Crystal; Symmetry; Functional; Remark; Result
ZrPdBi; F-43m; r²SCAN; -; net magnetic moment 0.00 μB/formula unit
AgRh(CO3)2; R-3c; r2SCAN+D4; -; net magnetic moment 0.00 μB per formula unit
CdAl3Sb3Te; #25; r²SCAN; -; total spin moment per formula unit 0.00 μB
pyrochlore WO3; -; r2SCAN+U; -; magnetic moment 0.00 μB/formula unit
MgNb2B6; #191; r²SCAN; -; total magnetic moment per formula unit 0.00 μB
Ba4Mo3O12(SeO3); #1; r²SCAN; -; magnetic moment 0.00 μB/formula unit
antifluorite Rh2As; -; r²SCAN; -; total magnetic moment per formula unit 0.00 μB
SrVSi2O6; C2/c; r2SCAN+U; -; total magnetic moment per formula unit 0.00 μB
MgZnFe2F10; #5; PBE0; not the ground state; net moment per formula unit 10.00 μB
EuAlSi; #187; r²SCAN; -; total spin moment 0.00 μB per formula unit
Rh3Au3Zn4; #51; r²SCAN; -; net magnetic moment 0.00 μB/formula unit
Sr2Ge3; P41212; r²SCAN; -; total spin moment 0.00 μB/formula unit